Within r2SCAN meta-GGA, Zr4ON3 [Cmmm] is found to have an electronic DOS at the Fermi energy of 0.34 per eV per atom.
a film of R-3m YOF(0001) on I4/mmm Bi2O2Se(101) was studied in r2SCAN+rVV10 with HSE06 band edges, where its VBO (YOF − Bi2O2Se) equals -2.88 eV.